KAsF₄ (C2)
functional: PBEsol
volume of the conventional unit cell (Z = 2): 208.0 Å³